{"formula": "rhombohedral NbS2", "sg": "#166", "xc": "r2SCAN+rVV10", "unscreened plasma energy of free electrons [eV]": 4.36, "least unscreened plasma energy over polarisations [eV]": 1.36, "lowest plasmon [eV]": 21.32, "plasmonic quality −ε1/ε2 at 633 nm": 0.12, "sunlight absorbed by an opaque piece [%]": 57}
{"formula": "hexagonal In6IrGe2", "sg": "#189", "xc": "r²SCAN", "unscreened plasma energy of free electrons [eV]": 4.86, "least unscreened plasma energy over polarisations [eV]": 4.25, "lowest plasmon [eV]": 12.87, "plasmonic quality −ε1/ε2 at 633 nm": 0.37, "sunlight absorbed by an opaque piece [%]": 29, "daylight through a 10 nm film [%]": 12}
{"formula": "monoclinic Y6Ge2Se3S", "sg": "#12", "xc": "r²SCAN", "unscreened plasma energy of free electrons [eV]": 3.93, "least unscreened plasma energy over polarisations [eV]": 3.68, "lowest plasmon [eV]": 16.41, "sunlight absorbed by an opaque piece [%]": 61, "daylight through a 10 nm film [%]": 48, "width of hyperbolic range [eV]": 0.00}
{"formula": "monoclinic Ga5In2Mg5", "sg": "#12", "xc": "r²SCAN", "unscreened plasma energy of free electrons [eV]": 6.94, "least unscreened plasma energy over polarisations [eV]": 6.10, "lowest plasmon [eV]": 12.59, "plasmonic quality −ε1/ε2 at 633 nm": 1.1, "sunlight absorbed by an opaque piece [%]": 16, "daylight through a 10 nm film [%]": 11}
{"formula": "monoclinic Au5Ag2Cu2", "sg": "#12", "xc": "r²SCAN", "unscreened plasma energy of free electrons [eV]": 7.51, "least unscreened plasma energy over polarisations [eV]": 7.12, "plasmonic quality −ε1/ε2 at 633 nm": 1.6, "sunlight absorbed by an opaque piece [%]": 22, "daylight through a 10 nm film [%]": 43, "width of hyperbolic range [eV]": 0.00}
{"formula": "tetragonal Ni2ScGe2", "sg": "#129", "xc": "r²SCAN", "unscreened plasma energy of free electrons [eV]": 4.91, "least unscreened plasma energy over polarisations [eV]": 4.70, "lowest plasmon [eV]": 17.31, "sunlight absorbed by an opaque piece [%]": 43, "daylight through a 10 nm film [%]": 30, "width of hyperbolic range [eV]": 0.00}
{"formula": "orthorhombic Al8Ir2V", "sg": "#71", "xc": "r²SCAN", "unscreened plasma energy of free electrons [eV]": 2.62, "least unscreened plasma energy over polarisations [eV]": 1.44, "lowest plasmon [eV]": 19.05, "sunlight absorbed by an opaque piece [%]": 51, "daylight through a 10 nm film [%]": 26, "width of hyperbolic range [eV]": 0.16}
{"formula": "hexagonal Al2Au3Zr", "sg": "#194", "xc": "r²SCAN", "unscreened plasma energy of free electrons [eV]": 3.77, "least unscreened plasma energy over polarisations [eV]": 3.02, "lowest plasmon [eV]": 14.16, "plasmonic quality −ε1/ε2 at 633 nm": 0.15, "sunlight absorbed by an opaque piece [%]": 41, "daylight through a 10 nm film [%]": 27}
{"formula": "triclinic Al3Ga7", "sg": "#2", "xc": "r²SCAN", "unscreened plasma energy of free electrons [eV]": 7.76, "least unscreened plasma energy over polarisations [eV]": 7.52, "lowest plasmon [eV]": 14.20, "plasmonic quality −ε1/ε2 at 633 nm": 1.5, "sunlight absorbed by an opaque piece [%]": 13, "daylight through a 10 nm film [%]": 7}
{"formula": "orthorhombic InNi2Te", "sg": "#57", "xc": "r²SCAN", "unscreened plasma energy of free electrons [eV]": 4.02, "least unscreened plasma energy over polarisations [eV]": 3.69, "lowest plasmon [eV]": 15.19, "plasmonic quality −ε1/ε2 at 633 nm": 0.20, "sunlight absorbed by an opaque piece [%]": 39, "daylight through a 10 nm film [%]": 28}
{"formula": "orthorhombic RhSc3B7", "sg": "#63", "xc": "r²SCAN", "unscreened plasma energy of free electrons [eV]": 2.51, "least unscreened plasma energy over polarisations [eV]": 2.15, "lowest plasmon [eV]": 20.18, "sunlight absorbed by an opaque piece [%]": 52, "daylight through a 10 nm film [%]": 29, "width of hyperbolic range [eV]": 0.00}
{"formula": "hexagonal Sn3Zr5C", "sg": "#193", "xc": "r²SCAN", "unscreened plasma energy of free electrons [eV]": 2.65, "least unscreened plasma energy over polarisations [eV]": 2.13, "lowest plasmon [eV]": 16.87, "sunlight absorbed by an opaque piece [%]": 50, "daylight through a 10 nm film [%]": 23, "width of hyperbolic range [eV]": 0.00}
{"formula": "cubic Rh2Zr4N", "sg": "#227", "xc": "r²SCAN", "unscreened plasma energy of free electrons [eV]": 2.00, "sunlight absorbed by an opaque piece [%]": 45, "daylight through a 10 nm film [%]": 29, "mean interband ε2 from 800 to 2500 nm": 42}
{"formula": "tetragonal ZnVGd2As2O2", "sg": "#115", "xc": "r²SCAN", "unscreened plasma energy of free electrons [eV]": 1.84, "lowest plasmon [eV]": 15.23, "sunlight absorbed by an opaque piece [%]": 71, "daylight through a 10 nm film [%]": 67, "mean interband ε2 from 800 to 2500 nm": 6.6}
{"formula": "rhombohedral Pt3K2CsP2", "sg": "#166", "xc": "r2SCAN+rVV10", "unscreened plasma energy of free electrons [eV]": 2.57, "least unscreened plasma energy over polarisations [eV]": 1.48, "sunlight absorbed by an opaque piece [%]": 60, "width of hyperbolic range [eV]": 0.00, "mean interband ε2 from 800 to 2500 nm": 14}
{"formula": "tetragonal CoFeZrSc", "sg": "#99", "xc": "r²SCAN", "unscreened plasma energy of free electrons [eV]": 3.67, "least unscreened plasma energy over polarisations [eV]": 3.04, "lowest plasmon [eV]": 13.79, "sunlight absorbed by an opaque piece [%]": 45, "daylight through a 10 nm film [%]": 25, "width of hyperbolic range [eV]": 0.00}
{"formula": "tetragonal AuNb4Ta4", "sg": "#139", "xc": "r²SCAN", "unscreened plasma energy of free electrons [eV]": 4.82, "least unscreened plasma energy over polarisations [eV]": 4.31, "lowest plasmon [eV]": 20.87, "plasmonic quality −ε1/ε2 at 633 nm": 0.29, "sunlight absorbed by an opaque piece [%]": 34, "daylight through a 10 nm film [%]": 20}
{"formula": "rhombohedral Pt8Sc3Ca", "sg": "#160", "xc": "r²SCAN", "unscreened plasma energy of free electrons [eV]": 3.45, "lowest plasmon [eV]": 21.02, "plasmonic quality −ε1/ε2 at 633 nm": 0.07, "sunlight absorbed by an opaque piece [%]": 37, "daylight through a 10 nm film [%]": 14, "width of hyperbolic range [eV]": 0.00}
{"formula": "Ti5Nb5Ge6", "sg": "Amm2", "xc": "r²SCAN", "unscreened plasma energy of free electrons [eV]": 2.39, "least unscreened plasma energy over polarisations [eV]": 1.69, "lowest plasmon [eV]": 19.52, "sunlight absorbed by an opaque piece [%]": 45, "daylight through a 10 nm film [%]": 21, "width of hyperbolic range [eV]": 0.00}
{"formula": "PdAg2", "sg": "I4/mmm", "xc": "r²SCAN", "unscreened plasma energy of free electrons [eV]": 7.25, "least unscreened plasma energy over polarisations [eV]": 7.19, "plasmonic quality −ε1/ε2 at 633 nm": 0.49, "sunlight absorbed by an opaque piece [%]": 32, "daylight through a 10 nm film [%]": 33, "width of hyperbolic range [eV]": 0.00}
{"formula": "tetragonal BaK8Se6", "sg": "#121", "xc": "r2SCAN+rVV10", "unscreened plasma energy of free electrons [eV]": 2.27, "least unscreened plasma energy over polarisations [eV]": 0.35, "lowest plasmon [eV]": 1.98, "width of clear window above plasmon [eV]": 1.71, "sunlight absorbed by an opaque piece [%]": 74, "daylight through a 10 nm film [%]": 98}
{"formula": "orthorhombic PtIrMoNb", "sg": "#47", "xc": "r²SCAN", "unscreened plasma energy of free electrons [eV]": 6.47, "lowest plasmon [eV]": 13.38, "sunlight absorbed by an opaque piece [%]": 37, "daylight through a 10 nm film [%]": 12, "width of hyperbolic range [eV]": 0.00, "mean interband ε2 from 800 to 2500 nm": 31}
{"formula": "Lu5Ge3C", "sg": "P63/mcm", "xc": "r²SCAN", "unscreened plasma energy of free electrons [eV]": 2.25, "least unscreened plasma energy over polarisations [eV]": 1.41, "lowest plasmon [eV]": 15.99, "sunlight absorbed by an opaque piece [%]": 52, "daylight through a 10 nm film [%]": 30, "width of hyperbolic range [eV]": 0.00}
{"formula": "orthorhombic WTa2Ge6", "sg": "#21", "xc": "r²SCAN", "unscreened plasma energy of free electrons [eV]": 2.91, "least unscreened plasma energy over polarisations [eV]": 2.69, "lowest plasmon [eV]": 20.01, "sunlight absorbed by an opaque piece [%]": 45, "daylight through a 10 nm film [%]": 13, "width of hyperbolic range [eV]": 0.00}